DFT results

We ran DFT (PBEsol) on Nb2HfPb3O9 (Cmmm, No. 65) and found that its cell volume (30 atoms) is 402.6 Å³.
We ran DFT (PBEsol) on SnAg2STe2 (P3m1, No. 156) and found that its cell volume (Z = 1) is 139.7 Å³.